Calculated properties

crystal  symmetry  functional  result
La$_{3}$Pd$_{2}$In$_{3}$ intermetallic  C2/m, monoclinic  r2SCAN  avg. Bader vol. (La) 24.8 Å³; avg. Bader vol. (Pd) 23.6 Å³; avg. Bader vol. (In) 30.6 Å³
Cs3Cd2Br7  I4/mmm  r²SCAN+rVV10  avg. Bader vol. (Cs) 39.1 Å³; avg. Bader vol. (Cd) 16.6 Å³; avg. Bader vol. (Br) 38.3 Å³
Ca$_{3}$MgZn intermetallic  Cmcm, orthorhombic  r2SCAN  avg. Bader vol. (Ca) 19.6 Å³; avg. Bader vol. (Mg) 46.5 Å³; avg. Bader vol. (Zn) 47.9 Å³
lanthanum cobalt gallium boride LaCo$_{2}$Ga$_{2}$B  P4/mmm, tetragonal  r2SCAN  avg. Bader vol. (La) 21.1 Å³; avg. Bader vol. (Co) 12.8 Å³; avg. Bader vol. (Ga) 17.0 Å³; avg. Bader vol. (B) 10.0 Å³
cobalt titanium nitride CoTi$_{6}$N$_{4}$  Cmcm, orthorhombic  r2SCAN  avg. Bader vol. (Co) 19.7 Å³; avg. Bader vol. (Ti) 9.0 Å³; avg. Bader vol. (N) 11.4 Å³
KNaNdNbO5  P4/nmm  r2SCAN  avg. Bader vol. (K) 20.1 Å³; avg. Bader vol. (Na) 8.1 Å³; avg. Bader vol. (Nd) 16.1 Å³; avg. Bader vol. (Nb) 10.3 Å³; avg. Bader vol. (O) 16.2 Å³
indium tin sulfide In$_{14}$Sn$_{5}$S$_{26}$  Cm, monoclinic  r2SCAN  avg. Bader vol. (In) 15.7 Å³; avg. Bader vol. (Sn) 22.5 Å³; avg. Bader vol. (S) 26.7 Å³
CsCOF3  P21/c  r2SCAN  avg. Bader vol. (Cs) 36.5 Å³; avg. Bader vol. (C) 2.2 Å³; avg. Bader vol. (O) 18.1 Å³; avg. Bader vol. (F) 16.3 Å³
Sc$_{4}$SbN$_{3}$  P6$_{3}$/mmc, hexagonal  r2SCAN  avg. Bader vol. (Sc) 9.7 Å³; avg. Bader vol. (Sb) 29.2 Å³; avg. Bader vol. (N) 14.8 Å³
C$_{4}$H$_{6}$N$_{4}$O$_{8}$  P$\bar{1}$, triclinic  r²SCAN+rVV10  avg. Bader vol. (C) 7.5 Å³; avg. Bader vol. (H) 5.4 Å³; avg. Bader vol. (O) 15.4 Å³; avg. Bader vol. (N) 6.0 Å³
chromium germanide CrGe  P2$_{1}$3, cubic  r2SCAN  avg. Bader vol. (Cr) 11.8 Å³; avg. Bader vol. (Ge) 17.5 Å³
Mg$_{8}$Pd$_{2}$In intermetallic  C2/m, monoclinic  r2SCAN  avg. Bader vol. (Mg) 9.4 Å³; avg. Bader vol. (Pd) 51.8 Å³; avg. Bader vol. (In) 54.7 Å³
PuAu$_{2}$Zn$_{3}$ intermetallic  P6/mmm, hexagonal  r2SCAN  avg. Bader vol. (Pu) 22.5 Å³; avg. Bader vol. (Au) 21.6 Å³; avg. Bader vol. (Zn) 15.2 Å³
BaGa2Br6  R3  r²SCAN+rVV10  avg. Bader vol. (Ba) 29.1 Å³; avg. Bader vol. (Ga) 16.1 Å³; avg. Bader vol. (Br) 41.5 Å³
manganese iron silicide MnFeSi$_{2}$  P4/mmm, tetragonal  r2SCAN  avg. Bader vol. (Mn) 10.3 Å³; avg. Bader vol. (Fe) 10.9 Å³; avg. Bader vol. (Si) 10.2 Å³
PbSn(AsO4)2  C2/m  r2SCAN  avg. Bader vol. (Pb) 22.4 Å³; avg. Bader vol. (Sn) 9.7 Å³; avg. Bader vol. (As) 7.9 Å³; avg. Bader vol. (O) 15.5 Å³
K$_{2}$S$_{2}$O$_{7}$  C2/c, monoclinic  r2SCAN  avg. Bader vol. (K) 19.3 Å³; avg. Bader vol. (S) 3.8 Å³; avg. Bader vol. (O) 16.7 Å³
YGaAl intermetallic  Pnma, orthorhombic  r2SCAN  avg. Bader vol. (Y) 16.8 Å³; avg. Bader vol. (Ga) 28.0 Å³; avg. Bader vol. (Al) 16.6 Å³
CaGa2O(BO3)2  R32  r2SCAN  avg. Bader vol. (Ca) 12.1 Å³; avg. Bader vol. (Ga) 9.0 Å³; avg. Bader vol. (B) 1.7 Å³; avg. Bader vol. (O) 17.1 Å³
Hg(HF)$_{2}$(AsF$_{6}$)$_{2}$  P$\bar{1}$, triclinic  r²SCAN+rVV10  avg. Bader vol. (Hg) 16.7 Å³; avg. Bader vol. (As) 5.1 Å³; avg. Bader vol. (H) 1.0 Å³; avg. Bader vol. (F) 13.9 Å³
rock-salt NbC  Fm-3m  r2SCAN  avg. Bader vol. (Nb) 10.8 Å³; avg. Bader vol. (C) 11.7 Å³
lanthanum iridium indium germanide La$_{2}$Ir$_{4}$InGe$_{3}$  P$\bar{4}$m2, tetragonal  r2SCAN  avg. Bader vol. (La) 20.4 Å³; avg. Bader vol. (Ir) 22.7 Å³; avg. Bader vol. (In) 16.6 Å³; avg. Bader vol. (Ge) 15.3 Å³
KAu$_{2}$SbS$_{4}$  I222, orthorhombic  r²SCAN+rVV10  avg. Bader vol. (K) 22.4 Å³; avg. Bader vol. (Au) 27.4 Å³; avg. Bader vol. (Sb) 18.7 Å³; avg. Bader vol. (S) 29.1 Å³
CsTm(SeO$_{3}$)Cl$_{2}$  P2$_{1}$/c, monoclinic  r2SCAN  avg. Bader vol. (Cs) 38.6 Å³; avg. Bader vol. (Tm) 12.6 Å³; avg. Bader vol. (Se) 18.5 Å³; avg. Bader vol. (Cl) 35.8 Å³; avg. Bader vol. (O) 15.1 Å³